Na2SO4 in Cmcm; r2SCAN; magnetic moment per formula unit 0.00 μB
Co$_{2}$SrAs$_{2}$ in I4/mmm; PBEsol (remark: other calculations of this phase find no net moment); net magnetic moment 0.91 μB per formula unit